DFT results

crystal & space group & system & observed & method & result \\
\hline
NbRuN & P4/nmm, #129 & - & - & PET-OMat-S (machine-learned potential) & lowest zone-centre optic mode frequency (negative when imaginary) 81.11 cm^-1 \\
L12 PdCu$_{3}$ & Pm$\bar{3}$m, #221 & - & - & MEAM (force field) & lowest zone-centre optic mode frequency (negative when imaginary) 124.8 cm^-1 \\
Hf2ZrCN2 & P3m1 & - & - & PBEsol & lowest zone-centre optic mode frequency (negative when imaginary) 103.8 cm^-1; basal-plane ρ$_{e}$-ph at room temperature 12.84 μΩ-cm; phonon-limited electrical resistivity ρ$_{c}$ at room temperature 14.77 μΩ-cm; EPC constant λ 0.617; 300 K electron mean free path 7.166 nm \\
TiNbMoAl & F$\bar{4}$3m, #216 & - & - & SevenNet-0 (machine-learned potential) & lowest zone-centre optic mode frequency (negative when imaginary) 91.21 cm^-1 \\
wurtzite HgTe & P63mc & +1.5% biaxial strain in the (11-20) plane, other dimensions held & - & PET-MAD-S 1.6+D3(BJ) (machine-learned potential) & lowest zone-centre optic mode frequency (negative when imaginary) 19.21 cm^-1 \\
KH$_{2}$PO$_{3}$S & Cm, #8 & +2% biaxial strain in the (100) plane & - & PBEsol & lowest zone-centre optic mode frequency (negative when imaginary) 75.21 cm^-1; mean electronic dielectric constant ε$_{∞}$ 2.758; zero-frequency electronic refractive index (directional average) 1.661 \\
MgGeO$_{2}$ & R$\bar{3}$m, #166 & - & - & SevenNet-0 (machine-learned potential) & lowest zone-centre optic mode frequency (negative when imaginary) -168.3 cm^-1 \\
TiPt$_{2}$Al & P4mm, #99 & - & - & PBEsol & lowest zone-centre optic mode frequency (negative when imaginary) 85.40 cm^-1 \\
hexagonal LiI & - & - & - & PBEsol & lowest zone-centre optic mode frequency (negative when imaginary) 29.07 cm^-1 \\
HfTa$_{3}$Al$_{2}$C$_{2}$ & P3m1, #156 & - & - & r²SCAN & lowest zone-centre optic mode frequency (negative when imaginary) 63.29 cm^-1 \\
Li2VNbO6 & R3 & - & - & PBE & lowest zone-centre optic mode frequency (negative when imaginary) 155.5 cm^-1 \\
CsCl-type MgAu & - & -2.4% uniaxial strain along [001] & - & r²SCAN & lowest zone-centre optic mode frequency (negative when imaginary) 197.8 cm^-1; basal-plane ρ$_{e}$-ph at room temperature 5.808 μΩ-cm; phonon-limited electrical resistivity ρ$_{c}$ at room temperature 5.891 μΩ-cm; EPC constant λ 0.393; 300 K electron mean free path 16.06 nm \\
hexagonal close-packed Re & - & - & - & PBE+rVV10L & lowest zone-centre optic mode frequency (negative when imaginary) 76.09 cm^-1 \\
TiTaNb$_{2}$ & P4mm, #99 & - & - & r²SCAN & lowest zone-centre optic mode frequency (negative when imaginary) 90.67 cm^-1 \\
SrSn$_{2}$Si$_{2}$ & P$\bar{3}$m1, #164 & - & - & PET-OMAD-S (machine-learned potential) & lowest zone-centre optic mode frequency (negative when imaginary) 78.96 cm^-1 \\
BaSrZr$_{2}$O$_{6}$ & Pmm2, #25 & - & - & PBEsol & lowest zone-centre optic mode frequency (negative when imaginary) 49.42 cm^-1 \\
TiRhAl$_{2}$ & P3m1, #156 & - & - & PET-MAD-S 1.6 (machine-learned potential) & lowest zone-centre optic mode frequency (negative when imaginary) 91.03 cm^-1 \\
alpha-MoB$_{2}$ & P6/mmm, #191 & at 16 GPa & - & PBEsol & lowest zone-centre optic mode frequency (negative when imaginary) 332.3 cm^-1 \\
tetragonal Pt$_{2}$Si & - & at 2.5 GPa & - & PBEsol & lowest zone-centre optic mode frequency (negative when imaginary) 142.0 cm^-1 \\
SrCdSi & P$\bar{6}$m2, #187 & - & - & r²SCAN & lowest zone-centre optic mode frequency (negative when imaginary) 98.52 cm^-1; basal-plane ρ$_{e}$-ph at room temperature 62.89 μΩ-cm; phonon-limited electrical resistivity ρ$_{c}$ at room temperature 108.4 μΩ-cm; EPC constant λ 0.452; 300 K electron mean free path 5.127 nm \\
YCdInO4 & R3m & - & - & SevenNet-0 (machine-learned potential) & lowest zone-centre optic mode frequency (negative when imaginary) 53.24 cm^-1 \\
Hf2ZrS6 & C2/m & - & - & PBE+D3(BJ) & lowest zone-centre optic mode frequency (negative when imaginary) 54.94 cm^-1 \\
cubic SrF$_{2}$ & - & - & thermal conductivity = 0.1 W/(cm K) & PBEsol & lowest zone-centre optic mode frequency (negative when imaginary) 214.2 cm^-1; directionally averaged lattice thermal conductivity κ$_{L}$ at room temperature 8.233 W/(m K); directionally averaged lattice thermal conductivity at room temperature without isotope scattering 8.244 W/(m K) \\
HgZnSe$_{2}$ & P3m1, #156 & - & - & PBE & lowest zone-centre optic mode frequency (negative when imaginary) 30.60 cm^-1 \\